formula, symmetry, functional, remark, result
trigonal Rb₂LiCrH₆, P3̄m1, MS2, another spin order may be lower, magnetic moment 3.0 μB per formula unit
rhombohedral Pb₂AlOsO₆, R3̄, r²SCAN, -, magnetic moment 0.00 μB per formula unit
cubic ScRu₂Sn, Fm3̄m, r²SCAN+rVV10, -, net moment per formula unit 0.00 μB
LiNdS2, R-3m, r²SCAN+rVV10, 4f moments left out, net moment per formula unit 0.00 μB
orthorhombic In₃NbS₆, Imm2, r²SCAN+rVV10, -, net magnetic moment 0.00 μB/formula unit
triclinic Mn₂Fe₅, P1̄, PBEsol, -, net magnetic moment 12.11 μB per formula unit
tetragonal Ru₄CoAu₄, I4/mmm, HSE06, another spin order may be lower, net moment 8.20 μB/formula unit
orthorhombic K₃NbS₄, Pnma, r²SCAN+rVV10, -, net moment per formula unit 0.00 μB
tetragonal TlSe, -, r²SCAN+rVV10, -, net magnetic moment 0.00 μB/formula unit
orthorhombic VB₂O₄, Pccn, r²SCAN+U, -, total magnetic moment 0.00 μB per formula unit
GeSi2O6, C2/c, r²SCAN, -, net moment 0.00 μB per formula unit
monoclinic Lu₃GaO₆, P2₁/c, HSE06, -, magnetic moment 0.00 μB/formula unit
TiRe3Pd10Cu2, Pmmm, r²SCAN, another spin order may be lower, net magnetic moment 9.68 μB per formula unit
FeGe(OH)6, P1, revTPSS, -, net magnetic moment 0.00 μB per formula unit
monoclinic Tl₆Ti₂O₆S, C2/m, r²SCAN+rVV10, -, total spin moment 0.00 μB/formula unit
SrAlSn, P3m1, r²SCAN, -, magnetic moment 0.00 μB/formula unit